Within DFT-r2SCAN, the hexagonal AlHf4N3 (10-10) surface (space group P63/mmc) is found to have a surface energy of 1.90 J/m².

Within DFT-r2SCAN, the orthorhombic Ba5Ta2O10 (100) surface (space group Cmc21) is found to have a surface energy of 0.69 J/m².

the tetragonal BaMg2AgSi (100) surface (space group I4mm) (4.5 Å slab) was studied in vdW-DF2 (remark: doubtful: it includes the strain energy of another functional's geometry), where its surface energy equals 0.64 J/m².

Within r²SCAN+rVV10, the monoclinic NbIBr2Cl (20-3) surface (space group C2/m) is found to have a surface energy of 0.14 J/m².